Calculated properties

a learned potential, on slabs that it relaxed and DFT didn't predicts that Si4N5 in C2/m has an average surface energy of the equilibrium crystal shape from slabs relaxed with a machine-learned potential rather than DFT of 1.91 J/m^2, a surface area share of the dominant form in the equilibrium morphology (slabs relaxed by ML potential, not DFT) of 46 %, a flatness of the Wulff polyhedron based on surface slabs relaxed only with a machine-learned force field of 1.81 and an ECS sphericity from MLFF-relaxed slabs without DFT relaxation of 0.84.